We ran r2SCAN + spin-orbit coupling on TiZrBa2N4 [P4mm, No. 99] (remark: The undoped crystal's own electrons and holes change the coefficient by 10 μV/K or more up to 10¹⁸ per cm³ at 900 K, and the second set's often at heavier doping and lower temperature too. Those values hang on the gap, and on giving electrons and holes the same relaxation time. r2SCAN usually makes a gap too narrow. HSE06 gives these bands a gap of 1.86 eV) and found that its intrinsic carrier concentration at 600 K is 1.7e+15 cm^-3 and its intrinsic carrier concentration at 900 K is 1.3e+17 cm^-3. When ZnMg2N2 [C2/m, No. 12] is calculated with r2SCAN + spin-orbit coupling (remark: The undoped crystal's own electrons and holes change the coefficient by 10 μV/K or more up to 10¹⁹ per cm³ at 900 K, and the second set's often at heavier doping and lower temperature too. Those values hang on the gap, and on giving electrons and holes the same relaxation time. r2SCAN usually makes a gap too narrow. HSE06 gives these bands a gap of 1.71 eV), the intrinsic carrier concentration at 600 K is 4.6e+15 cm^-3 and the intrinsic carrier concentration at 900 K is 2.5e+17 cm^-3. When BiSb3Te6 [R3m, No. 160] is calculated with r2SCAN + spin-orbit coupling (remark: The undoped crystal's own electrons and holes change the coefficient by 10 μV/K or more up to 10¹⁹ per cm³ at 300 K, up to 10¹⁹ at 600 K and up to 10²⁰ at 900 K, and the second set's often at heavier doping and lower temperature too. Those values hang on the gap, and on giving electrons and holes the same relaxation time. r2SCAN usually makes a gap too narrow. HSE06 gives these bands a gap of 0.13 eV), the intrinsic carrier concentration at 300 K is 1.6e+18 cm^-3, the intrinsic carrier concentration at 600 K is 1.3e+19 cm^-3 and the intrinsic carrier concentration at 900 K is 3.7e+19 cm^-3. When YbMgSn [P-62m] is calculated with r2SCAN + spin-orbit coupling (remark: The undoped crystal's own electrons and holes change the coefficient by 10 μV/K or more up to 10²¹ per cm³ at 300 K, up to 10²¹ at 600 K and up to 10²¹ at 900 K, and the second set's often at heavier doping and lower temperature too. Those values, of which some even have their sign reversed, hang on the overlap, and on giving electrons and holes the same relaxation time. r2SCAN can close a real gap; The holes are so heavy that they may hop rather than move in bands, which the calculation assumes), the intrinsic carrier concentration at 300 K is 3.3e+20 cm^-3, the intrinsic carrier concentration at 600 K is 1.2e+21 cm^-3 and the intrinsic carrier concentration at 900 K is 2.4e+21 cm^-3. When CdBeSi2P4 [I-4, No. 82] is calculated with r2SCAN + spin-orbit coupling, the intrinsic carrier concentration at 900 K is 7e+15 cm^-3. We ran r2SCAN + spin-orbit coupling on Y2CH2 [P-3m1] (remark: The undoped crystal's own electrons and holes change the coefficient by 10 μV/K or more up to 10²⁰ per cm³ at 300 K, up to 10²⁰ at 600 K and up to 10²⁰ at 900 K, and the second set's often at heavier doping and lower temperature too. Those values, of which some even have their sign reversed, hang on the overlap, and on giving electrons and holes the same relaxation time. r2SCAN can close a real gap. HSE06 gives these bands no gap) and found that its intrinsic carrier concentration at 300 K is 2.1e+20 cm^-3, its intrinsic carrier concentration at 600 K is 2.4e+20 cm^-3 and its intrinsic carrier concentration at 900 K is 2.8e+20 cm^-3. When Zn7CaO8 [P3m1, No. 156] is calculated with r2SCAN + spin-orbit coupling, the intrinsic carrier concentration at 900 K is 6.8e+15 cm^-3. We ran r2SCAN + spin-orbit coupling on Ca3TeSe2 [P-3m1, No. 164] and found that its intrinsic carrier concentration at 900 K is 2.5e+15 cm^-3. When ScSbS3 [P21/m, No. 11] is calculated with r2SCAN + spin-orbit coupling (remark: The undoped crystal's own electrons and holes change the coefficient by 10 μV/K or more up to 10¹⁸ per cm³ at 900 K, and the second set's often at heavier doping and lower temperature too. Those values hang on the gap, and on giving electrons and holes the same relaxation time. r2SCAN usually makes a gap too narrow. HSE06 gives these bands a gap of 1.31 eV), the intrinsic carrier concentration at 600 K is 1.2e+16 cm^-3 and the intrinsic carrier concentration at 900 K is 4e+17 cm^-3. When tantalum oxynitride [I41md, No. 109] is calculated with r2SCAN + spin-orbit coupling, the intrinsic carrier concentration at 900 K is 3.7e+14 cm^-3. When monoclinic germanium arsenide is calculated with HSE06 + spin-orbit coupling, the intrinsic carrier concentration at 600 K is 4.2e+15 cm^-3 and the intrinsic carrier concentration at 900 K is 2.2e+17 cm^-3. We ran r2SCAN + spin-orbit coupling on YAgCr2O8 [I-4] (remark: The undoped crystal's own electrons and holes change the coefficient by 10 μV/K or more up to 10¹⁸ per cm³ at 900 K, and the second set's often at heavier doping and lower temperature too. Those values hang on the gap, and on giving electrons and holes the same relaxation time. r2SCAN usually makes a gap too narrow. HSE06 gives these bands a gap of 2.37 eV; The holes are so heavy that they may hop rather than move in bands, which the calculation assumes) and found that its intrinsic carrier concentration at 900 K is 2.4e+17 cm^-3.